DFT results

Calculations on MnAlSi (I4/mmm) with r2SCAN yield a total spin moment of 0.00 μB per formula unit.
Calculations on SrCo2(HAsO4)(AsO4)(OH)·H2O (P2_1/c) with r²SCAN+U yield a total spin moment of 0.00 μB per formula unit.
Calculations on BiCuIrO5 (Cc) with r2SCAN yield a total spin moment of 0.00 μB per formula unit.
Calculations on Hf2Ti2C3 (C2/m) with r2SCAN yield a total spin moment of 0.00 μB per formula unit.
With r²SCAN+rVV10, we obtain for Ba2Pd2Tl (Immm) a total spin moment of 0.48 μB per formula unit.
Calculations on Pb3SnTe4 (R-3m) with r²SCAN+rVV10 yield a total spin moment of 0.00 μB per formula unit.
With WC, we obtain for Fe2Ni9Si (P4/mmm) (remark: another spin order may be lower) a total spin moment of 9.94 μB per formula unit.
With HSEsol, we obtain for MgZn3Te4 (I-42m) a total spin moment of 0.00 μB per formula unit.
With PBEsol, we obtain for La2NiSiO6 (P4/mmm) (remark: not the ground state) a total spin moment of 0.48 μB per formula unit.
Calculations on GdMn2Si2 (I4/mmm) with HSE03 (remark: another spin order may be lower) yield a total spin moment of 13.95 μB per formula unit.
Calculations on CoFeSb (P4/nmm) with optB86b-vdW (remark: another spin order may be lower) yield a total spin moment of 3.83 μB per formula unit.
With r2SCAN, we obtain for Sc2TeO6 (P2_12_12_1) a total spin moment of 0.00 μB per formula unit.
With optB86b-vdW, we obtain for Cs2LiGaAs2 (Ibam) a total spin moment of 0.00 μB per formula unit.
Calculations on CaCd2O3 (Cmcm) with r2SCAN yield a total spin moment of 0.00 μB per formula unit.
With PBEsol, we obtain for FeAs (P6_3/mmc) (remark: other calculations of this phase find no net moment) a total spin moment of 0.83 μB per formula unit.
With r²SCAN+rVV10, we obtain for Fr4CdP2 (P6_3/mmc) a total spin moment of 0.00 μB per formula unit.
Calculations on NaCo2TeO6 (Fdd2) with r²SCAN+U (remark: the magnetic order is undecided) yield a total spin moment of 3.0 μB per formula unit.
Calculations on FeNbS2Se2 (P-6m2) with r2SCAN (remark: another spin order may be lower) yield a total spin moment of 1.96 μB per formula unit.
With LDA, we obtain for Fe4Ga3 (I4/mmm) (remark: another spin order may be lower) a total spin moment of 9.19 μB per formula unit.
Calculations on K2HgSiO4 (C2) with LDA yield a total spin moment of 0.00 μB per formula unit.
Calculations on LiZnVO4 (R3) with r²SCAN+U yield a total spin moment of 0.00 μB per formula unit.
With r²SCAN+rVV10, we obtain for TlAgSe (F-43m) a total spin moment of 0.00 μB per formula unit.
Calculations on RbLiAl8V2O18 (P-3m1) with r2SCAN yield a total spin moment of 0.00 μB per formula unit.
Calculations on RbTlBi2O4 (P1) with r2SCAN yield a total spin moment of 0.00 μB per formula unit.
Calculations on CuSb2Xe4F20 (I-4) with r²SCAN+rVV10 yield a total spin moment of 1.00 μB per formula unit.
With PBE, we obtain for Mn2NiO3 (P-3m1) (remark: another spin order may be lower) a total spin moment of 9.50 μB per formula unit.
With PBE, we obtain for Hf2TaVO6 (P-1) a total spin moment of 0.00 μB per formula unit.
With r²SCAN+rVV10, we obtain for SnICl (Pnma) a total spin moment of 0.00 μB per formula unit.
With r²SCAN+D4, we obtain for C2H5S2Cl9 (P1) a total spin moment of 0.00 μB per formula unit.
With HSE06+D3, we obtain for CuHgTe2 (I-42d) a total spin moment of 0.00 μB per formula unit.
With r2SCAN, we obtain for hexagonal Laves phase Mn2Co3Ge (P6_3/mmc) a total spin moment of 12.87 μB per formula unit.
With r²SCAN+rVV10, we obtain for Cr2SbAsO6 (R3) a total spin moment of 0.00 μB per formula unit.